Simulation summary

crystal	symmetry	case	method	remark	result
monoclinic Y3H3I2ClBr3	Cm, no. 8	same cell size and shape as Ac3H3I2ClBr3	r²SCAN+D3(BJ)	-	lowest ω_opt(Γ) (< 0 if imaginary) 56.21 1/cm
tetragonal In2CdSe4	I-42m, no. 121	-	r²SCAN+rVV10	-	√⟨u²⟩ per Cartesian component for Cd at 0 K 0.047 Å; √⟨u²⟩ per Cartesian component for In at 0 K 0.042 Å; √⟨u²⟩ per Cartesian component for Se at 0 K 0.046 Å
ZrAgAu4	F-43m	-	MACE-MPA-0 (machine-learned potential)	-	bulk modulus 132 GPa
crystalline Zr3TiN4 deposited on a-ZrO2, with 2 O/nm² at the interface	-	-	r²SCAN with HSE06 band edges	a learned potential made the glass; doubtful	hole Schottky barrier 3.862 eV
Ba2CaAu2	P4/mbm	-	r2SCAN	metallic, and in good metals electrons carry most of the heat	B/G 2.55; longitudinal sound velocity v_L 2.56 km s⁻¹; shear sound velocity 1.30 km s⁻¹; average acoustic velocity 1.46 km s⁻¹; Debye temperature θ_D 133 K; κ_min 0.27 W m⁻¹ K⁻¹
C12H10Cl2N2Zn	P-1	-	r²SCAN+rVV10	-	H–C nearest-neighbor distance 1.08 Å; N–C nearest-neighbor distance 1.34 Å; shortest C–C bond length 1.35 Å; N–Zn nearest-neighbor distance 2.04 Å; Zn–Cl nearest-neighbor distance 2.23 Å
rhombohedral Pd5Co	R32, no. 155	nickel substitutional on cobalt, 1 out of 4	PBEsol+DMFT	-	maximum dynamically screened moment of a d shell in the paramagnetic state 1.912 μB; highest instantaneous on-site magnetic moment of the d electrons 2.033 μB
triclinic CaZn2P2O8(010)	P-1, no. 2	outermost layer O, subsurface Zn, from the bulk band edges	r2SCAN	-	E_vac − E_VBM 7.5 eV